Calculated properties

crystal, space group, method, remark, ratio of bulk to shear moduli (K/G), vl [km/s], transverse wave speed cT [km/s], average elastic wave velocity vm [km/s], Debye temperature θD [K], glass limit of κ_lat [W m-1 K-1]
ScPdAl2, Cmcm, r²SCAN, "metallic, and in good metals electrons carry most of the heat", 1.90, 6.25, 3.47, 3.87, 446, 1.1